First-principles data

Within r2SCAN meta-GGA, PbZnP2O7 [P21/c, #14] is found to have an electron m* at 7° relative to the a axis of 0.80 m₀, a me* (7° from c*) of 1.2 m₀ and an effective mass of electrons along the crystallographic b axis of 1.7 m₀.
Bi2Se3 [P-3m1, #164] was studied in r2SCAN+rVV10, where its average on-site IFC (Bi) equals 88 N/m and its average on-site IFC (Se) equals 74 N/m.
Within r2SCAN meta-GGA, MgHfAu6 [C2/m, #12] is found to have a volume-normalized absorption cross section of a small nanosphere in water (400–700 nm) of 16 μm²/μm³ and a volume-normalized absorption cross section of a small nanosphere in water (700–1350 nm) of 3.9 μm²/μm³.
Within r2SCAN meta-GGA, La2Cu4SnGe3 [P-4m2, #115] is found to have a compression modulus of 96 GPa.
Cu2Au3Zn2 [C2/m, #12] was studied in r2SCAN meta-GGA, where its unscreened Drude plasma frequency ħω_p equals 7.58 eV, its lowest principal unscreened plasma frequency equals 6.70 eV, its energy of the lowest-lying plasmon equals 11.33 eV, its plasmonic FOM (−Re ε/Im ε) at 633 nm equals 1.8, its αs (opaque sample) equals 22 % and its VLT (10 nm film) equals 38 %.
Within r2SCAN meta-GGA, Rh(SO4)F [P-1, #2] is found to have a C11 of 101 GPa, a C12 of 40.9 GPa, a C13 of 36.9 GPa, a C22 of 154 GPa, a C23 of 58.8 GPa and a C33 of 129 GPa.
MnS2 [R-3m] was studied in r2SCAN meta-GGA, where its highest spin moment of any atom equals 3.109 μ_B. Experimentally, MnS2 (Pa-3) has an ordered moment of 5 μB (for Mn, 4.2 K).
BaPd6In12 [R-3m, #166] was studied in r2SCAN meta-GGA, where its CIELAB lightness L* equals 87, its a* value equals -2, its CIELAB b* (+ yellow, − blue) equals 3 and its metric chroma C*ab equals 3.
Ti6PdN [P-1, #2] was studied in r2SCAN meta-GGA, where its ε2 at 3 eV excluding the intraband (Drude) term equals 15 and its ε2 at 5 eV excluding the intraband (Drude) term equals 7.7.
Within r2SCAN meta-GGA, Zr3Ru2RhGa3 [P-62m, #189] is found to have a volume-normalized absorption cross section of a small nanosphere in water (400–700 nm) of 10 μm²/μm³ and a volume-normalized absorption cross section of a small nanosphere in water (700–1350 nm) of 6.0 μm²/μm³.
Within r2SCAN meta-GGA, LaY5Ag6 [Cmmm] is found to have a 5d-projected local density of states at the Fermi level per eV per lanthanum atom of 0.97, a 4f-projected local density of states at the Fermi level per eV per lanthanum atom of 0.11, a 4d-projected local density of states at the Fermi level per eV per yttrium atom of 0.82 and a 4d-projected local density of states at the Fermi level per eV per silver atom of 0.058.
MgRhAsO6 [P-31c, #163] was studied in r2SCAN meta-GGA, where its electric field gradient (EFG) Vzz at magnesium nuclei equals -0.23 ×10²¹ V/m², its EFG asymmetry (Mg) equals 0.00, its magnitude of e²qQ/h at the Mg site equals 1.09 MHz, its position of the highest-frequency peak in the magnesium NQR spectrum equals 0.327 MHz, its electric field gradient (EFG) Vzz at rhodium nuclei equals 1.69 ×10²¹ V/m² and its EFG asymmetry (Rh) equals 0.00.
cubic Nb3Sn was studied in HSE12s (remark: doubtful: the cell's symmetry or starting geometry may have kept it from a lower structure), where its DOS near EF (about ±0.2 eV) equals 1.259 states/eV per atom.
BaMg2PtAl [P4/mmm, #123] was studied in r2SCAN meta-GGA, where its ε2 at 3 eV excluding the intraband (Drude) term equals 15 and its ε2 at 5 eV excluding the intraband (Drude) term equals 4.2.
Within r2SCAN meta-GGA, Hf4Zr4N5 [Pmm2] is found to have a volumetric mass density of 10.04 g/cm³, an E_hull (compound itself excluded from the hull) of 55 meV per atom, a cohesive energy of the solid of 7.05 eV per atom and a DOS at the Fermi level of 0.41 per eV per atom.
MgPt3Si [Cm] was studied in r2SCAN meta-GGA, where its unscreened Drude plasma frequency ħω_p equals 3.48 eV, its lowest principal unscreened plasma frequency equals 3.04 eV, its energy of the lowest-lying plasmon equals 17.19 eV, its plasmonic FOM (−Re ε/Im ε) at 633 nm equals 0.17, its αs (opaque sample) equals 40 % and its VLT (10 nm film) equals 24 %.
Rb3Ba2NpTe6 [C2/m, #12] was studied in r2SCAN+rVV10 shifted to the HSE06 gap, where its calculated absorption edge offset above Eg equals 0.10 eV, its direct absorption edge (α = 10 μm⁻¹) equals 1.02 eV, its α at 589 nm (direct transitions only) equals 18 per μm and its ideal PCE at 0.5 μm absorber thickness (direct transitions only) equals 17.0 %.
TiZrS4 [C2/c] was studied in rev-vdW-DF2, where its atomic volume equals 20.6 Å³/atom.
Within PBEsol+DMFT, CrPt2Ni [I-4m2, #119] is found to have a max. long-lived d moment (PM state) of 2.483 μ_B and a max. d-shell μ_inst of 3.066 μ_B.
Ba2CuZnMn2F14 [C2/c] was studied in r2SCAN+U, where its absolute difference between majority- and minority-spin VBM energies equals 1.36 eV and its opposite-spin conduction band edge above the CBM equals 2.01 eV.
Within r2SCAN+rVV10, Rb3Ta2BS11 [Cc] is found to have a spin-orbit-corrected cohesive energy E_coh of 4.46 eV per atom.
Within r2SCANh, Ga2Al2Sb3As [C2, #5] is found to have a static εr of 12.5.
Within r2SCAN meta-GGA, LaNi2Ga [R-3m, #166] is found to have a C11 of 169 GPa, a C12 of 67.5 GPa, a C13 of 60.3 GPa, a C33 of 126 GPa, a C44 of 18.0 GPa and a C14 of -7.3 GPa.
Within HSE06+SOC, valence-band holes in SrLaGa3O7 [Cmm2, #35] is found to have a Seebeck coefficient (1e+18 cm⁻³ doping, 900 K) of 786 μV/K, a Seebeck coefficient (1e+19 cm⁻³ doping, 900 K) of 588 μV/K, a Seebeck coefficient (1e+20 cm⁻³ doping, 900 K) of 390 μV/K and a Seebeck coefficient (1e+21 cm⁻³ doping, 900 K) of 199 μV/K.